Simulation summary

* SrAg₂BS₄ [I4̄2m, #121]: r2SCAN Im ε_inter at ħω = 0.5 eV 13, Im ε_inter at ħω = 0.75 eV 15, Im ε_inter at ħω = 1 eV 8.3, Im ε_inter at ħω = 1.25 eV 3.1, Im ε_inter at ħω = 1.5 eV 2.4, Im ε_inter at ħω = 2 eV 1.6
* BaAu₂AlGe [P4/nmm, #129]: r2SCAN Im ε_inter at ħω = 3 eV 11, Im ε_inter at ħω = 5 eV 6.3
* Ba3Zn3Si2 [Cmcm]: r2SCAN Im ε_inter at ħω = 0.5 eV 29, Im ε_inter at ħω = 0.75 eV 18, Im ε_inter at ħω = 1 eV 19, Im ε_inter at ħω = 1.25 eV 18, Im ε_inter at ħω = 1.5 eV 18, Im ε_inter at ħω = 2 eV 14
* Pd₃CuBe₂ [P4/mmm, #123]: r2SCAN Im ε_inter at ħω = 0.5 eV 25, Im ε_inter at ħω = 0.75 eV 26, Im ε_inter at ħω = 1 eV 24, Im ε_inter at ħω = 1.25 eV 21, Im ε_inter at ħω = 1.5 eV 21, Im ε_inter at ħω = 2 eV 16
* In₅Ga₂Sn₄ [C2/m, #12]: r2SCAN Im ε_inter at ħω = 3 eV 7.2, Im ε_inter at ħω = 5 eV 1.7
* Ag₂CuInSe₄ [I4̄2m, #121]: r2SCAN Im ε_inter at ħω = 3 eV 7.1, Im ε_inter at ħω = 5 eV 6.8
* Nb₂Ge [I4/mcm, #140]: r2SCAN Im ε_inter at ħω = 3 eV 15, Im ε_inter at ħω = 5 eV 9.9
* Sr₂AgIn₆ [P3̄m1, #164]: r2SCAN Im ε_inter at ħω = 0.5 eV 101, Im ε_inter at ħω = 0.75 eV 67, Im ε_inter at ħω = 1 eV 47, Im ε_inter at ħω = 1.25 eV 32, Im ε_inter at ħω = 1.5 eV 23, Im ε_inter at ħω = 2 eV 13
* YIr₂Al₂ [I4/mmm, #139]: r2SCAN Im ε_inter at ħω = 3 eV 14, Im ε_inter at ħω = 5 eV 6.9
* CaAl [Cmcm, #63]: r2SCAN Im ε_inter at ħω = 0.5 eV 12, Im ε_inter at ħω = 0.75 eV 14, Im ε_inter at ħω = 1 eV 22, Im ε_inter at ħω = 1.25 eV 27, Im ε_inter at ħω = 1.5 eV 30, Im ε_inter at ħω = 2 eV 13
* Ba₂RhPtGa [P4/nmm, #129]: r2SCAN Im ε_inter at ħω = 0.5 eV 21, Im ε_inter at ħω = 0.75 eV 20, Im ε_inter at ħω = 1 eV 22, Im ε_inter at ħω = 1.25 eV 16, Im ε_inter at ħω = 1.5 eV 13, Im ε_inter at ħω = 2 eV 10
* AlB2-type MnB2 [P6/mmm]: r2SCAN Im ε_inter at ħω = 3 eV 14, Im ε_inter at ħω = 5 eV 8.3
* Rb2Te2Se3 [C2/m]: r²SCAN+rVV10 Im ε_inter at ħω = 0.5 eV 3.4, Im ε_inter at ħω = 0.75 eV 9.9, Im ε_inter at ħω = 1 eV 16, Im ε_inter at ħω = 1.25 eV 15, Im ε_inter at ħω = 1.5 eV 7.0, Im ε_inter at ħω = 2 eV 6.1
* tetragonal YC₂: r2SCAN Im ε_inter at ħω = 0.5 eV 4.9, Im ε_inter at ħω = 0.75 eV 1.2, Im ε_inter at ħω = 1 eV 0.56, Im ε_inter at ħω = 1.25 eV 0.33, Im ε_inter at ħω = 1.5 eV 0.22, Im ε_inter at ħω = 2 eV 0.14
* La2Ir4Ge3Sb [P-4m2]: r2SCAN Im ε_inter at ħω = 3 eV 12, Im ε_inter at ħω = 5 eV 9.9
* Nb₆RuZn [Pm3̄, #200]: r2SCAN Im ε_inter at ħω = 3 eV 20, Im ε_inter at ħω = 5 eV 12
* TiCu5Au6 [Immm]: r2SCAN Im ε_inter at ħω = 3 eV 9.1, Im ε_inter at ħω = 5 eV 5.2
* Li₅Zr₃S₈ [R3̄m, #166]: r2SCAN Im ε_inter at ħω = 3 eV 4.3, Im ε_inter at ħω = 5 eV 5.9
* Pd2CuAu [R-3m]: r2SCAN Im ε_inter at ħω = 3 eV 9.5, Im ε_inter at ħω = 5 eV 5.4
* Sc2SiSe [Cmcm]: r2SCAN Im ε_inter at ħω = 3 eV 10, Im ε_inter at ħω = 5 eV 9.0
* FeRh₆Ir [Fm3̄m, #225]: r2SCAN Im ε_inter at ħω = 0.5 eV 169, Im ε_inter at ħω = 0.75 eV 94, Im ε_inter at ħω = 1 eV 81, Im ε_inter at ħω = 1.25 eV 66, Im ε_inter at ħω = 1.5 eV 50, Im ε_inter at ħω = 2 eV 33
* WPd14Cu [P4/mmm]: r2SCAN Im ε_inter at ħω = 0.5 eV 108, Im ε_inter at ħω = 0.75 eV 87, Im ε_inter at ħω = 1 eV 72, Im ε_inter at ħω = 1.25 eV 59, Im ε_inter at ħω = 1.5 eV 42, Im ε_inter at ħω = 2 eV 24
* Sr₄CdTl₃ [I4/mmm, #139]: r2SCAN Im ε_inter at ħω = 3 eV 4.4, Im ε_inter at ħω = 5 eV 4.8
* SrAmHfTiO6 [F-43m]: r²SCAN+U Im ε_inter at ħω = 0.5 eV 4.9, Im ε_inter at ħω = 0.75 eV 4.4, Im ε_inter at ħω = 1 eV 6.0, Im ε_inter at ħω = 1.25 eV 4.2, Im ε_inter at ħω = 1.5 eV 1.3, Im ε_inter at ħω = 2 eV 0.05
* Y₂MgPd₄Ge₃ [P4̄m2, #115]: r2SCAN Im ε_inter at ħω = 0.5 eV 118, Im ε_inter at ħω = 0.75 eV 47, Im ε_inter at ħω = 1 eV 28, Im ε_inter at ħω = 1.25 eV 18, Im ε_inter at ħω = 1.5 eV 13, Im ε_inter at ħω = 2 eV 9.5
* MgPdAu₂ [P4/mmm, #123]: r2SCAN Im ε_inter at ħω = 0.5 eV 57, Im ε_inter at ħω = 0.75 eV 26, Im ε_inter at ħω = 1 eV 35, Im ε_inter at ħω = 1.25 eV 34, Im ε_inter at ħω = 1.5 eV 29, Im ε_inter at ħω = 2 eV 15
* LaFeB [P4/nmm, #129]: r²SCAN+rVV10 Im ε_inter at ħω = 3 eV 13, Im ε_inter at ħω = 5 eV 7.4
* BaAl₅ [P6/mmm, #191]: r2SCAN Im ε_inter at ħω = 3 eV 13, Im ε_inter at ħω = 5 eV 3.2
* LaMg3Pt2 [Immm]: r2SCAN Im ε_inter at ħω = 3 eV 9.1, Im ε_inter at ħω = 5 eV 5.5
* Y₄TiRh₅ [P4/mmm, #123]: r2SCAN Im ε_inter at ħω = 0.5 eV 106, Im ε_inter at ħω = 0.75 eV 61, Im ε_inter at ħω = 1 eV 33, Im ε_inter at ħω = 1.25 eV 21, Im ε_inter at ħω = 1.5 eV 16, Im ε_inter at ħω = 2 eV 10
* YScCu₃ [Cmcm, #63]: r2SCAN Im ε_inter at ħω = 3 eV 9.2, Im ε_inter at ħω = 5 eV 5.1
* V₅Si₃ [I4/mcm, #140]: r2SCAN Im ε_inter at ħω = 3 eV 17, Im ε_inter at ħω = 5 eV 8.4